1. SrHgO2 (space group R-3m): LDA unit cell volume (hexagonal axes, Z = 3) 224.7 Å³, volume per atom 18.73 Å³